PBEsol gives manganese substituting for copper (Mn_Cu) (site 2 of 3) in Co₆NiCu₃ (P3m1) (8.33% Mn doping) a unit-cell parameter a of 2.468 Å, a lattice parameter c of 20.27 Å, an average bond length at the dopant site (12 nearest neighbors) of 2.492 Å and a ΔV_atom/V_atom of 0.181 %.
r2SCAN+rVV10 predicts that BiSb2S3 (P-3m1) has a net spin moment of 0.0 μB per atom.
r2SCAN+rVV10 with HSE06 band edges gives hexagonal PrBr₃(10-10) deposited on cubic GaAs(111)B (remark: 4f levels left out) a valence band step from GaAs to PrBr₃ of -2.75 eV and a conduction band step from GaAs to PrBr₃ of 0.255 eV.
r2SCAN predicts that K3Ag2O4 (Cmcm) has an average electron effective mass of 3.80 m₀.
r2SCAN predicts that CsBa4SrTa3Nb3O18 (Pmm2) has a polarization-dependent reflectance difference (633 nm) of 8 points and a CIELAB a* − b* of 40.
r2SCAN gives cesium-intercalated graphite (CsC₈) (P6₂22) an ε_1 at 633 nm of -1.3 and an imaginary permittivity ε″ at 633 nm of 0.77.
HSE06 predicts that Rb₂CeO₃ (Cmc2₁) has a net spin moment of 0.0 μB per atom.
r2SCAN+U shifted to the HSE06 gap predicts that Nb₂MoO₆ (C2/m) has an index of refraction at 3° to the b-axis for a wavelength of 589 nm of 2.22, a refractive index at 589 nm at 22° to the c axis of 2.68 and a refractive index n at 36° from [100] (λ = 589 nm) of 3.12.
r2SCAN predicts that CdBeS2 (I-42d) has a κ_lat along the a axis at 300 K from the phonon Boltzmann equation in r2SCAN of 9.90 W/mK, a lattice thermal conductivity along the b axis at 300 K (BTE, r2SCAN) of 9.90 W/mK, a phonon thermal conductivity along the c axis at 300 K from r2SCAN Boltzmann transport calculations of 7.31 W/mK, a phonon mean free path at 50% cumulative lattice thermal conductivity at 300 K (BTE, r2SCAN) of 207.2 nm, an isotropic average of the lattice thermal conductivity tensor at 300 K without isotopic disorder (phonon Boltzmann equation, r2SCAN meta-GGA) of 9.30 W/mK and a fractional four-phonon contribution to the inverse lifetime of heat-carrying phonons at 300 K from Boltzmann transport theory at the r2SCAN level of 8.5 %.
r2SCAN predicts that Ca2ZnCrN4 (Pmn21) has a spontaneous polarization P_s of 11.9 μC/cm², a barrier height for polarisation switching, upper bound of 1.5 meV per atom, an upper bound to the double-well depth of the polar distortion of 1.5 meV per atom, an upper limit on the intrinsic ferroelectric switching field E_sw of 2.3 MV/cm and a total-energy difference E(nonpolar reference) − E(polar) of 1.5 meV per atom.
the study of a defect in HSE06 (with r2SCAN+rVV10's lattice and size correction) gives germanium substituting for antimony (Ge_Sb) in SbAsSe₃ (Pnma) a donor ionisation energy E_C − E_D calculated with HSE06 of 0.77 eV, an acceptor transition level of the defect above the valence band maximum (HSE06) of 0.23 eV and a deepest defect energy level above the VBM or below the CBM, whichever is closer (DFT-HSE06) of 0.23 eV.
r2SCAN+rVV10 gives KTcN2 (Cmce) an enthalpy of formation of -0.3 eV atom⁻¹.